When Mn2TiS4 [Cm] is calculated with r2SCAN meta-GGA, the volume is 18.3 Å³ per atom.